First-principles data

r2SCAN with spin-orbit coupling, by independent particles and with the shift to HSE06's gap, at long wavelengths run on sillenite TiBi12O20, gap: HSE06, wavelength: 633, thickness: 500 finished: zero-frequency IPA refractive index n(0) including spin–orbit interaction = 2.383, long-wavelength birefringence in the independent-particle approximation with spin-orbit coupling = 0.000
r2SCAN with spin-orbit coupling, by independent particles and with the shift to HSE06's gap, at long wavelengths run on CdCuK2SiAs3 [Pm], gap: HSE06, wavelength: 589, thickness: 500 finished: zero-frequency IPA refractive index n(0) including spin–orbit interaction = 2.94, long-wavelength birefringence in the independent-particle approximation with spin-orbit coupling = 1.343